Calculated properties

When monoclinic Bi2CoTiO6 (P21/c) is calculated with r2SCAN+U, the electron m* at 4° relative to the c axis is 0.80 mₑ, the electron effective mass along the b axis is 1.1 mₑ and the CB effective mass m_e* at 4° from the a* direction is 2.2 mₑ.
We ran r²SCAN on rhombohedral Ca3Si9B36C (R3m) and found that its in-plane electron effective mass m*_ab is 0.46 mₑ and its electron effective mass along c is 2.9 mₑ.
We ran r2SCAN+rVV10 on Cs3Cu2Br5 (Pnma) and found that its electron effective mass along the b axis is 0.33 mₑ, its electron effective mass along c is 0.37 mₑ and its electron effective mass along [100] is 0.40 mₑ.
When trigonal CsHgMoCl6 (P312) is calculated with r2SCAN+U+rVV10, the in-plane electron effective mass m*_ab is 1.5 mₑ and the electron effective mass along c is 2.4 mₑ.
When CuAlBr4 (P-42c) is calculated with r2SCAN+rVV10, the in-plane electron effective mass m*_ab is 0.34 mₑ and the electron effective mass along c is 0.32 mₑ.
When monoclinic MgH2P2O7 (C2/c) is calculated with r²SCAN, the electron effective mass along the b axis is 0.49 mₑ, the CB effective mass m_e* at 22° from the a* direction is 0.50 mₑ and the electron effective mass at 11° from [10−1] is 0.52 mₑ.
We ran r2SCAN+rVV10 on monoclinic CsAuS3 (C2/c) and found that its conduction-band effective mass at 7° from the a axis is 0.74 mₑ, its electron effective mass along a direction 7° from the reciprocal axis c* is 0.87 mₑ and its electron effective mass along the b axis is 1.3 mₑ.
We ran r2SCAN+rVV10 on BiGaTe2 (R-3m) and found that its in-plane electron effective mass m*_ab is 0.14 mₑ and its electron effective mass along c is 0.45 mₑ.
When monoclinic V2OF4 (C2/c) is calculated with r2SCAN+U, the conduction-band effective mass at 2° from the a axis is 9.6 mₑ and the electron effective mass along a direction 2° from the reciprocal axis c* is 32 mₑ.
We ran r²SCAN on K4La3BiO8 (R-3m) and found that its in-plane electron effective mass m*_ab is 2.9 mₑ and its electron effective mass along c is 1.9 mₑ.
When orthorhombic Nb2Sb2S7 (Imm2) is calculated with r2SCAN+rVV10, the electron effective mass along the b axis is 0.46 mₑ, the electron effective mass along c is 0.76 mₑ and the electron effective mass along [100] is 2.5 mₑ.
When GaSiPS (P3m1) is calculated with r2SCAN+rVV10, the in-plane electron effective mass m*_ab is 0.42 mₑ and the electron effective mass along c is 0.68 mₑ.
When SrRuF5 (C2/c) is calculated with r²SCAN, the electron effective mass along the b axis is 22 mₑ and the electron effective mass along [100] is 25 mₑ.
We ran r2SCAN+U+rVV10 on monoclinic Cs3TlFe2Cl8 (C2) and found that its conduction-band effective mass at 6° from the a axis is 8.2 mₑ, its electron effective mass along the b axis is 11 mₑ and its electron effective mass along a direction 6° from the reciprocal axis c* is 21 mₑ.
When monoclinic MnIn2F8 (C2/m) is calculated with r2SCAN+U, the conduction-band effective mass at 19° from the a axis is 0.47 mₑ, the electron effective mass along the b axis is 0.49 mₑ and the electron effective mass along a direction 19° from the reciprocal axis c* is 0.58 mₑ.
When monoclinic K2LiHoCl6 (P21/c) is calculated with r2SCAN+rVV10, the electron effective mass along the b axis is 4.9 mₑ, the electron effective mass along a direction 15° from the reciprocal axis c* is 5.5 mₑ and the conduction-band effective mass at 15° from the a axis is 13 mₑ.
When triclinic NiBrCl2 (P-1) is calculated with r2SCAN+U+rVV10, the conduction-band effective mass at 5° to the b direction is 0.35 mₑ, the conduction-band effective mass at 5° from the a axis is 4.8 mₑ and the m_e* (⊥ ab) is 29 mₑ.
When β-Cu2P2O7 (C2/m) is calculated with r²SCAN, the electron effective mass along the b axis is 4.1 mₑ, the CB effective mass m_e* at 19° from the a* direction is 9.5 mₑ and the electron m* at 19° relative to the c axis is 32 mₑ.
We ran r2SCAN+rVV10 on rhombohedral K4ScNp3S8 (R-3m) and found that its in-plane electron effective mass m*_ab is 0.45 mₑ and its electron effective mass along c is 0.98 mₑ.
When Tl2Zn(SO4)2·6H2O (P21/c) is calculated with r²SCAN, the conduction-band effective mass at 12° from the a axis is 0.69 mₑ, the electron effective mass along a direction 12° from the reciprocal axis c* is 0.89 mₑ and the electron effective mass along the b axis is 2.0 mₑ.
We ran r2SCAN+rVV10 on monoclinic (NH4)3Zr2(SO4)F9·2H2O (C2/m) and found that its electron effective mass along the b axis is 31 mₑ and its electron effective mass along [100] is 42 mₑ.
When CaCd5Cl12 (C2/m) is calculated with r2SCAN+rVV10, the electron effective mass along the b axis is 0.39 mₑ, the electron effective mass along [100] is 0.39 mₑ and the m_e* (⊥ ab) is 0.51 mₑ.
We ran r2SCAN+rVV10 on monoclinic GaHCl2 (C2/c) and found that its conduction-band effective mass at 2° from the a axis is 0.62 mₑ, its electron effective mass along a direction 2° from the reciprocal axis c* is 3.3 mₑ and its electron effective mass along the b axis is 9.7 mₑ.